InCo4As3 [Imm2, No. 44] by r2SCAN => net magnetic moment 0.00 μB/formula unit
Rb2Pd3Tl4 [R-3m] by PBEsol => magnetic moment 0.00 μB/formula unit
K2PtCl4 (potassium tetrachloroplatinate) [P4/mmm, No. 123] by PBE => magnetic moment 0.00 μB per formula unit
Fe3TcHf2 [P63/mmc, No. 194] by PBE => magnetic moment 0.00 μB/formula unit
AlS [P63/mmc] by r2SCAN => total magnetization per formula unit 0.00 μB
Ti4HfN5 [I4/mmm, No. 139] by r2SCAN => net magnetic moment 0.00 μB per formula unit
cubic perovskite NbBaO3 [Pm-3m, No. 221] by PBEsol => magnetic moment per formula unit 0.00 μB
PtNi5Mn2 [Pbam, No. 55] by r2SCAN => net magnetic moment 11.02 μB/formula unit
Bi12Ir4Ba [Im-3, No. 204] by r²SCAN+rVV10 => magnetic moment per formula unit 0.00 μB
V2LiO4 [P21/m, No. 11] by PBEsol (remark: another spin order may be lower) => total spin moment 3.00 μB/formula unit
CsHg2Pb4 [Cmmm] by r²SCAN+rVV10 => total spin moment 0.00 μB/formula unit
Zn4NaP3 [R-3m, No. 166] by HSE06 => magnetic moment 0.00 μB per formula unit
AlCo2La2Ge [P4mm, No. 99] by PBEsol => total spin moment per formula unit 0.00 μB
NiCoCaAs2 [I-4m2, No. 119] by RPBE => total spin moment per formula unit 0.99 μB
Al2Pd6Pt5Ni3 [C2, No. 5] by r2SCAN (remark: doubtful; another spin order may be lower) => net moment 4.49 μB/formula unit
CsRb3Gd4Se8 [R-3m] by PBEsol (remark: another spin order may be lower) => net magnetic moment 28.0 μB/formula unit
Cu2KO3 [I41/amd, No. 141] by r2SCAN => total magnetic moment 0.00 μB per formula unit
Fe7Pt [Im-3m] by WC => magnetic moment per formula unit 17.49 μB
SiSF8 [R3m, No. 160] by r²SCAN+rVV10 => magnetic moment 0.00 μB/formula unit
Ge7As5 [C2/m, No. 12] by r2SCAN => magnetic moment 0.00 μB/formula unit
CaP3O8F [P21] by r2SCAN => net moment per formula unit 0.00 μB
Al4Co5Ti [P4/mmm, No. 123] by r2SCAN (remark: other calculations of this phase find no net moment) => magnetic moment 1.71 μB per formula unit
La2SbS5Br [Pnma, No. 62] by r2SCAN => total magnetic moment 0.00 μB per formula unit
HfO2 [Pca21] by PBE0 => magnetic moment per formula unit 0.00 μB
Fe4SbAs [Imma] by HSE06 (remark: another spin order may be lower) => magnetic moment 12.16 μB/formula unit
C4H6O2N4 [Cmcm, No. 63] by r²SCAN+rVV10 => total magnetic moment 0.00 μB per formula unit
Fe2CaSb3O8 [Ama2, No. 40] by PBE+U => total magnetization per formula unit 0.00 μB
NbReSSe3 [P3m1] by PBE+D3(BJ) => total magnetic moment 0.19 μB per formula unit
CeNi6In3 [P6/mmm] by PBE => total magnetic moment per formula unit 0.26 μB
δ-AuSn [P63/mmc] by r²SCAN+rVV10 => net moment 0.00 μB/formula unit
Ir3Cr [Pm-3m, No. 221] by LDA (VWN) => net magnetic moment 1.15 μB/formula unit
Nb2Sn4Sb [P4/mbm] by r2SCAN => net magnetic moment 0.00 μB/formula unit